{"compound": "In3I2Cl", "space_group": "C2/m", "method": "r2SCAN+rVV10", "density ρ [g/cm3]": 5.21, "signed distance to the hull of all other phases (positive above) [meV per atom]": 12, "E_coh [eV/atom]": 2.70}
{"compound": "Be2AlF7", "space_group": "I4/mmm", "method": "r²SCAN", "density ρ [g/cm3]": 1.90, "signed distance to the hull of all other phases (positive above) [meV per atom]": 115, "E_coh [eV/atom]": 5.27}
{"compound": "NaAlSiO4", "space_group": "I-4", "method": "GGA-PBEsol", "density ρ [g/cm3]": 2.51, "measured": "NaAlSiO4 (nepheline, P63): density 2.6 g/cm³ (specific gravity of mineral)"}
{"compound": "Na2NiO2", "space_group": "Cmc21", "method": "r2SCAN+rVV10", "density ρ [g/cm3]": 3.95, "signed distance to the hull of all other phases (positive above) [meV per atom]": -45, "E_coh [eV/atom]": 3.98}